Calculated properties

## Ce6CoSn2 in P-62m
AM05+SOC results
largest orbital moment on one atom, in size: 0.080 μB